DFT results

Calculations on Ca3Sc2Os (P4/mmm) with vdW-DF3-opt1 yield a conventional cell volume (6 atoms) of 163.2 Å³.
Calculations on LaLu8Y7O32 (Cm) with r2SCAN yield a volume of the conventional unit cell (96 atoms) of 1214 Å³.
With PBE, we obtain for Nb3Ni2Si (Fd-3m) a unit cell volume of 1413 Å³, a number of atoms in the cell of 96 and a volume per atom of 14.72 Å³.
With PET-OMat-S (machine-learned potential), we obtain for Sn2Si4CGe5 (P3m1) a unit-cell volume of 268.1 Å³, a number of formula units Z of 1 and a volume per atom of 22.34 Å³.
Calculations on MoReNa2O6 (R-3) with PBE yield a unit cell volume (hexagonal axes) of 350.7 Å³, a number of atoms in the cell of 30 and a volume per atom of 11.69 Å³.
Calculations on SbICl8 (P41) with r2SCAN+rVV10 yield a volume of the conventional unit cell (Z = 4) of 1143 Å³.
Calculations on Bi2ScSb (Cmc21) with r2SCAN yield a cell volume V (16 atoms) of 443.6 Å³.
With r2SCAN+rVV10, we obtain for AgK2BSe4 (P-1) a unit cell volume of 508.8 Å³ and a number of atoms in the cell of 16.
With PBE, we obtain for Np2P (P-3m1) a volume of the conventional unit cell of 54.42 Å³ and a number of atoms in the cell of 3.
With HSE06, we obtain for NiIr4 (R-3m) a unit cell volume (hexagonal axes, 15 atoms) of 201.0 Å³.
With PBE+D3(BJ), we obtain for InCu (Pm-3m) a conventional cell volume (2 atoms) of 33.96 Å³.
With SevenNet-l3i5 (machine-learned potential), we obtain for AlGaAsSb (Pmm2) a unit cell volume (8 atoms) of 212.4 Å³.